First-principles data

1. CrAlBiO<sub>6</sub> (#102): r2SCAN computed E<sub>g</sub>^dir 0.71 eV, computed SOC-corrected band gap 0.61 eV
2. MnP-type ZrTe (Pnma): PBEsol + SOC EPC constant λ 0.29, percentage of the electron-phonon coupling constant λ from the three lowest branches 28 %, SC transition temperature (Tc) 0.00 K, T<sub>c</sub>^aniso 0.00 K, renormalized Sommerfeld coefficient γ<sub>0</sub>(1 + λ<sub>ep</sub>) 2.7 mJ/(K² mol of formula units), electronic density of states N(E<sub>F</sub>) for both spin directions 0.44 per eV per atom
3. PtScP (#216): r2SCAN heat of formation -1.24 eV atom⁻¹
4. ZnMgSe<sub>2</sub> (#160), F-on-Se substitution, 3a site at x = 0, y = 0, z = 0.62, growth conditions giving the lowest defect formation energy: r2SCAN+rVV10 with HSE06 band edges (remark: further charges may be stable) formation energy ΔE<sub>f</sub> with the Fermi level at the center of the bandgap 0.97 eV
5. Mo<sub>2</sub>LiK<sub>3</sub>O<sub>8</sub> (#164): r2SCAN conduction-band density-of-states effective mass 17 m_e, N<sub>c</sub> at 300 K 1.8e+21 cm^-3, energy separation to the next conduction band 0.00 eV, hole effective mass m<sub>h</sub>* 4.7 m_e, density of states effective mass of holes 9.3 m_e, effective density of states for holes at T = 300 K 7.2e+20 cm^-3
6. L12 titanium trialuminide, Ge-on-Al substitution, 1 out of 24: BLYP DOS near E<sub>F</sub> (about ±0.4 eV) 0.563 states/eV per atom
7. BaSi<sub>2</sub>O<sub>2</sub>N<sub>2</sub> (#60), F-on-O substitution, under the most favorable growth conditions for the defect: r2SCAN with HSE06 band edges (remark: further charges may be stable) formation energy ΔE<sub>f</sub> with the Fermi level at the center of the bandgap -0.10 eV
8. In<sub>5</sub>CoCa (#123): r2SCAN magnitude of e²qQ/h at the Co site 8.21 MHz, highest Co NQR frequency 1.76 MHz
9. Rh<sub>3</sub>ScZr<sub>2</sub> (#71): r2SCAN heat of formation -0.92 eV atom⁻¹
10. SnZr<sub>2</sub>Th (#63): r2SCAN orbital-resolved DOS at E<sub>F</sub> for Th 6d (eV⁻¹ per Th atom) 0.91, orbital-resolved DOS at E<sub>F</sub> for Th 5f (eV⁻¹ per Th atom) 0.15, orbital-resolved DOS at E<sub>F</sub> for Zr 4d (eV⁻¹ per Zr atom) 0.66, orbital-resolved DOS at E<sub>F</sub> for Sn 5s (eV⁻¹ per Sn atom) 0.013, orbital-resolved DOS at E<sub>F</sub> for Sn 5p (eV⁻¹ per Sn atom) 0.24
11. PdRbPS<sub>4</sub> (#140): r2SCAN+rVV10 ⟨V<sub>Bader</sub>⟩(Rb) 27.3 Å³, ⟨V<sub>Bader</sub>⟩(Pd) 23.8 Å³, ⟨V<sub>Bader</sub>⟩(P) 10.6 Å³, ⟨V<sub>Bader</sub>⟩(S) 31.1 Å³
12. CaLi<sub>2</sub>P<sub>2</sub>O<sub>7</sub> (#155): r2SCAN hole effective mass in the ab plane 10 m_e, m<sub>h</sub>* along c 1.4 m_e
13. amorphous Si68Al18Ca14 oxynitride with 25% N: r2SCAN+rVV10 (remark: a learned potential made the glass) harmonic phonon specific heat at 100 K 0.238 kJ/(kg K), harmonic phonon specific heat at 150 K 0.393 kJ/(kg K), harmonic phonon specific heat at 200 K 0.526 kJ/(kg K), harmonic phonon specific heat at 250 K 0.636 kJ/(kg K), harmonic phonon specific heat at 300 K 0.728 kJ/(kg K), harmonic phonon specific heat at 400 K 0.863 kJ/(kg K)
14. Zn<sub>3</sub>Sb gate on a-Al<sub>2</sub>O<sub>3</sub>: r2SCAN (remark: a learned potential made the glass; this method failed a lab check: effective work function on HfO₂) gate electrode EWF 3.891 eV
15. CuIrY<sub>2</sub>C (#123): r2SCAN number of electrons in occupied 2p states per C atom 3.3, centroid of the occupied C 2p PDOS (E<sub>F</sub> = 0) -4.25 eV
16. Au7Zn2Ga (C2/c): r2SCAN ρ × λ (worst axis) 14.9 ×10⁻¹⁶ Ω m²